Simulation summary

Au5La4Ba (P4/mmm, tetragonal) was studied in DFT-r2SCAN, where its states at Fermi level with spin-orbit coupling equals 0.71 per eV per atom. Li3Fr2IBr4 (Cm, monoclinic) was studied in DFT-PBEsol (remark: doubtful), where its hole mass (harmonic mean over directions) equals 1.303 m_e. Sn(100) deposited on In2O3(110) (bixbyite type) was studied in r²SCAN+rVV10 (remark: this method failed a lab check: a work of adhesion's change between two substrates), where its work of separation equals 1.02 J/m², its work of adhesion (at most twice the metal's surface energy) equals 1.02 J/m² and its contact angle equals 44.5 degrees. SnPdBaSb (Cmcm, orthorhombic) was studied in r²SCAN+rVV10, where its mean Bader charge (Ba) equals 1.27 e, its mean Bader charge (Pd) equals -0.85 e, its mean Bader charge (Sn) equals 0.18 e and its mean Bader charge (Sb) equals -0.59 e. Within r²SCAN with HSE06's shift, Ge24Ag9Te67 glass (remark: a learned potential made the glass; this method failed a lab check: Tauc gap, between like materials) is found to have a calculated Tauc gap of 0.387 eV. Within DFT-HSE06, a (001)-oriented surface of V2SrO5 (Pmmn, orthorhombic) (terminated by 2 O, with Sr beneath, from the bulk band edges) is found to have a surface electron affinity of 2.26 eV. TiPO4F (C2/c, monoclinic) (at T = 600 K) was studied in DFT-r2SCAN, where its median speed (heat carriers along the worst direction) equals 1.9 km/s and its median lifetime (heat carriers along the worst direction) equals 1.5 ps. Within DFT-r2SCAN, Ru4NdP12 skutterudite is found to have a formation energy of -0.74 eV per atom. Within r²SCAN shifted to the HSE06 gap, W2RuSe4 (P-1, triclinic) is found to have a refractive index at long wavelengths of 3.76, an electronic permittivity of 14.2, a refractive index at 589 nm of 3.99, a birefringence at long wavelengths of 0.239, a birefringence at 589 nm of 1.419 and an onset of direct absorption at 1 per μm of 1.10 eV. Within DFT-r2SCAN, In3Sn (Immm) is found to have a states at the Fermi level per eV per atom of its element (In 5s) of 0.13, a states at the Fermi level per eV per atom of its element (In 5p) of 0.29, a states at the Fermi level per eV per atom of its element (Sn 5s) of 0.071 and a states at the Fermi level per eV per atom of its element (Sn 5p) of 0.46. Within DFT-PBEsol, Al2ScYN4 (P4mm, tetragonal) is found to have a volume of 10.9 Å³ per atom. Al2Cu2Ni (C2/c, monoclinic) was studied in DFT-r2SCAN, where its interband ε2 (0.5 eV) equals 56, its interband ε2 (0.75 eV) equals 34, its interband ε2 (1 eV) equals 33, its interband ε2 (1.25 eV) equals 18, its interband ε2 (1.5 eV) equals 12 and its interband ε2 (2 eV) equals 12. AmBa2SbO6 (R-3, rhombohedral) was studied in DFT-r2SCAN, where its electron effective mass equals 3.10 electron masses. Within DFT-r2SCAN, CoP (Cmc21, orthorhombic) is found to have a reflectance (450 nm) of 47 %, a reflectance (550 nm) of 50 %, a reflectance (633 nm) of 52 % and a reflectance (650 nm) of 52 %. Pt3Si on an AlGaN2(10-10) substrate was studied in r²SCAN with HSE06 band edges (remark: this method failed its lab check), where its electron barrier equals 1.85 eV and its hole barrier equals 2.34 eV. Cr3Co2O12 (Pbcn, orthorhombic) was studied in r²SCAN+U, where its energy above hull equals 64 meV/atom and its density equals 3.18 g/cm³. OsAc3Li2O9 (P-3m1, trigonal) was studied in DFT-HSE06, where its sizes of the largest moments within atomic spheres (Os) equals 0.44 μB. Within DFT-r2SCAN, Al7Mn5Zr (Cm, monoclinic) is found to have a log moment slope with log volume of 1.50 and a hydrostatic bulk modulus of 95.7 GPa. Within PBEsol+DMFT, Fe2PtPd3Ni2 (Pmmm) is found to have a largest lasting moment of a d shell in the paramagnet of 2.877 μB and a largest instantaneous moment of a d shell of 3.010 μB. GaAuHf (F-43m, cubic) (at T = 300 K) was studied in DFT-r2SCAN, where its lattice thermal conductivity equals 17 W/(m K), its isotopically pure lattice thermal conductivity equals 17 W/(m K), its lattice thermal conductivity in 100 nm grains equals 7.4 W/(m K), its lattice thermal diffusivity equals 8.4 mm²/s, its isochoric heat capacity equals 1.98 MJ/(m³ K) and its heat capacity weighted anharmonic linewidth percent of frequency equals 0.46. Within r²SCAN+rVV10, NpYNa2Te4 (P2/m, monoclinic) is found to have an energy above hull of 2 meV/atom, a cohesive energy of 4.15 eV/atom, a density of 5.73 g/cm³ and a formation energy with spin-orbit coupling of -1.401 eV/atom. Ga2Mn6ScGe4 (P-6m2, hexagonal) was studied in DFT-r2SCAN, where its nearest neighbours (Mn–Ge) equals 2.54 Å, its nearest neighbours (Mn–Ga) equals 2.55 Å, its nearest neighbours (Ge–Ge) equals 2.63 Å and its nearest neighbours (Sc–Ge) equals 2.80 Å. Within DFT-r2SCAN, Ga5IrSc6 (Cmmm, orthorhombic) is found to have a states at the Fermi level of 0.29 per eV per atom. Within DFT-HSE06, TiGaK2Cl6 (P-1, triclinic) is found to have a calculated band gap of 2.74 eV. OsCs2O2Br4 (I4/mmm, tetragonal) was studied in r²SCAN+rVV10, where its quadrupole coupling size (O) equals 5.66 MHz, its highest NQR line (O) equals 1.70 MHz, its field gradient Vzz (Br) equals 44.8 ×10²¹ V/m², its field gradient's asymmetry (Br) equals 0.09, its quadrupole coupling size (Br) equals 335 MHz and its highest NQR line (Br) equals 168 MHz. Within DFT-r2SCAN, ordered Ba0.8Sr0.2O (I4/m, tetragonal) is found to have an elastic constant (C11) of 134 GPa, an elastic constant (C12) of 51.3 GPa, an elastic constant (C13) of 47.9 GPa, an elastic constant (C33) of 136 GPa, an elastic constant (C44) of 36.8 GPa and an elastic constant (C66) of 39.8 GPa. NbAgNa2O4 (I-42m, tetragonal) was studied in DFT-PBEsol, where its volume equals 15.7 Å³ per atom. HgZn2S2Te (I-4m2, tetragonal) was studied in DFT-PBEsol, where its volume equals 24.0 Å³ per atom. Sn4Rh3MgLa2 (P-4m2, tetragonal) was studied in DFT-r2SCAN, where its mean Bader basin volume (La) equals 23.4 Å³, its mean Bader basin volume (Mg) equals 6.7 Å³, its mean Bader basin volume (Rh) equals 24.2 Å³ and its mean Bader basin volume (Sn) equals 25.3 Å³. Within DFT-r2SCAN, Zn4HfY (Pmmm, orthorhombic) (remark: metallic, and in good metals electrons carry most of the heat) is found to have a bulk over shear modulus of 1.61, a longitudinal sound speed of 4.62 km/s, a transverse sound speed of 2.70 km/s, a mean sound speed of 2.99 km/s, a Debye temperature of 340 K and a minimum lattice thermal conductivity of 0.81 W/(m K). Within DFT-r2SCAN, MoTiB2 (Amm2, orthorhombic) is found to have a colour CIELAB (L*) of 77, a colour CIELAB (a*) of 2, a colour CIELAB (b*) of 8 and a colour CIELAB (C*) of 9. Within r²SCAN+rVV10, the tetragonal AgInS2(110)/tetragonal MgSiAs2(110) heterojunction (remark: not checked against measurements) is found to have a valence offset (film less substrate) of -0.30 eV and a conduction offset (film less substrate) of -0.96 eV.